DFT results

r2SCAN meta-GGA run on lutetium nickel boride LuNi3B2 (space group P6/mmm) finished: shear modulus G = 106.5 GPa, Young's modulus E = 274 GPa
DFT (PBEsol) run on rubidium lithium sulfide RbLiS (space group P4/nmm) finished: computed band gap = 2.86 eV
DFT-LDA run on β-cristobalite SiO2 (space group I-42d), biaxially strained by +1% in the (001) plane finished: hole conductivity effective mass (directional harmonic mean) = 2.821 m₀, strain-induced change in total energy = 0.280 meV per atom, ⟨σ∥⟩ (tension positive) = 0.333 GPa
MACE-MPA-0 (machine-learned potential) run on tantalum molybdenum nitride Ta2MoN3 (space group P-62m) finished: second-order elastic constant C11 = 267.5 GPa, second-order elastic constant C12 = 391.8 GPa, second-order elastic constant C13 = 220.1 GPa, second-order elastic constant C33 = 410.4 GPa, second-order elastic constant C44 = 76.02 GPa